{"formula": "cadmium zinc oxide (CdZnO₂)", "sg": "No. 156", "xc": "PBEsol", "cell volume [Å³]": 167.5, "number of formula units Z": 3}
{"formula": "Na4Li2GeSbS2", "sg": "I4/mmm", "xc": "vdW-DF3-opt2", "cell volume [Å³]": 414.4, "number of formula units Z": 2}
{"formula": "intermetallic Ru₅Cu₃", "sg": "No. 38", "xc": "HSE06", "cell volume (16 atoms) [Å³]": 208.3}
{"formula": "intermetallic PtNiCu₃Al₅", "sg": "No. 99", "xc": "HSE06", "cell volume [Å³]": 131.5, "number of formula units Z": 1}
{"formula": "calcium zirconium oxide (Ca₄Zr₃O₁₀)", "sg": "No. 139", "xc": "HSE06", "cell volume [Å³]": 477.1, "number of formula units Z": 2, "volume per atom [Å³]": 14.03}
{"formula": "NiHf3S6", "sg": "R-3", "xc": "r2SCAN", "cell volume (hexagonal axes) [Å³]": 575.4, "number of formula units Z": 3}
{"formula": "GeS", "sg": "F-43m", "xc": "rev-vdW-DF2", "cell volume (8 atoms) [Å³]": 222.0}
{"formula": "zirconium copper antimonide (Zr₅CuSb₃)", "sg": "No. 193", "xc": "r2SCAN", "cell volume [Å³]": 374.0, "number of formula units Z": 2, "volume per atom [Å³]": 20.78}
{"formula": "Ga₂AlAs₂N", "sg": "No. 6", "xc": "PBEsol", "cell volume [Å³]": 216.3, "number of atoms in the cell": 12, "volume per atom [Å³]": 18.02}
{"formula": "sodium diselenide", "sg": "No. 71", "xc": "PET-MAD-S 1.6 (machine-learned potential)", "cell volume (8 atoms) [Å³]": 203.8}
{"formula": "intermetallic MgPt₂Al₂", "sg": "No. 164", "xc": "r2SCAN", "cell volume (5 atoms) [Å³]": 83.10, "volume per atom [Å³]": 16.62}
{"formula": "calcium tantalum carbide (CaTa₂C₃)", "sg": "No. 164", "xc": "r2SCAN", "cell volume (Z = 1) [Å³]": 74.94, "volume per atom [Å³]": 12.49}
{"formula": "intermetallic CdTiGa₂", "sg": "No. 123", "xc": "mBEEF", "cell volume [Å³]": 66.13, "number of formula units Z": 1}
{"formula": "ordered Cd₀.₅Hg₀.₅S", "sg": "No. 115", "xc": "Stillinger-Weber (force field)", "cell volume [Å³]": 99.94, "number of atoms in the cell": 4, "volume per atom [Å³]": 24.98}
{"formula": "Y2Mo4O15", "sg": "P21/c", "xc": "optB86b-vdW", "cell volume [Å³]": 664.0, "number of atoms in the cell": 42}
{"formula": "Ge3Si", "sg": "P-3m1", "xc": "GFN1-xTB (tight binding)", "cell volume (8 atoms) [Å³]": 189.8}